Crystal	Symmetry	Theory	Result
GaCu$_2$Ca	R$\bar{3}$m	r2SCAN	unit cell volume (hexagonal axes, Z = 3) 226.4 Å³; volume per atom 18.87 Å³
Co$_2$Pd	P$\bar{3}$m1	PBEsol	unit cell volume 35.98 Å³; number of formula units Z 1; volume per atom 11.99 Å³
Pt$_9$Rh$_3$Mg$_4$	Pm$\bar{3}$m	r2SCAN	unit cell volume 478.1 Å³; number of formula units Z 2
TiGaBa$_3$N$_4$	C2	r2SCAN	unit cell volume 726.8 Å³; number of formula units Z 4; volume per atom 20.19 Å³
Th2S3-type Ti2O3	Pnma	r2SCANh	unit cell volume 178.4 Å³; number of atoms in the cell 20
21R-SiC	R3m	r2SCAN	unit cell volume (hexagonal axes) 434.0 Å³; number of formula units Z 21
SiO$_2$	Pna2$_1$	PBEsol	unit cell volume 180.7 Å³; number of atoms in the cell 12
CdMgCs$_2$As$_2$	P$\bar{4}$m2	r2SCAN	unit cell volume 188.9 Å³; number of formula units Z 1
Ta$_2$Si	I4/mmm	vdW-DF	unit cell volume (6 atoms) 102.6 Å³
ordered InP$_{0.6}$As$_{0.4}$	R3m	PBEsol	unit cell volume (hexagonal axes) 795.4 Å³; number of atoms in the cell 30
Sc$_2$Se$_2$S	R$\bar{3}$m	r2SCAN+rVV10	unit cell volume (hexagonal axes, 15 atoms) 343.6 Å³
AlCuNi	Cmcm	r2SCAN	unit cell volume 140.8 Å³; number of atoms in the cell 12
IrNiTb$_2$	P2$_1$/m	r2SCAN	unit cell volume 165.8 Å³; number of formula units Z 2
ZnAg$_4$Sr	P$\bar{6}$m2	PET-OMat-S (machine-learned potential)	unit cell volume 131.5 Å³; number of formula units Z 1
SnTiHf$_2$S$_8$	Cm	MACE-MPA-0+D3(BJ) (machine-learned potential)	unit cell volume (24 atoms) 505.1 Å³; volume per atom 21.05 Å³
Ba4Fe4O11	P1	r2SCAN+U	unit cell volume (57 atoms) 794.6 Å³
Mg2Zn5Ge4TeO18	P3	PBEsol	unit cell volume 304.2 Å³; number of atoms in the cell 30
Mo$_2$Au$_2$CoTe$_5$	P2$_1$/m	r2SCAN+rVV10	unit cell volume 1847 Å³; number of atoms in the cell 80
Ga$_3$IrSc$_4$	Pmm2	r2SCAN	unit cell volume 152.4 Å³; number of formula units Z 1
GaInCo$_4$Fe$_2$	P4/mmm	PET-OMat-S (machine-learned potential)	unit cell volume 99.99 Å³; number of formula units Z 1
MoW$_2$Si$_6$	C2/m	r2SCAN	unit cell volume 241.1 Å³; number of formula units Z 2; volume per atom 13.40 Å³
IrSr$_3$O$_5$	Immm	r2SCAN	unit cell volume (18 atoms) 291.8 Å³
CuTlO	C2/c	r2SCAN+U	unit cell volume (Z = 16) 937.0 Å³
GaScN$_2$	P3m1	PBEsol	unit cell volume 51.00 Å³; number of formula units Z 1; volume per atom 12.75 Å³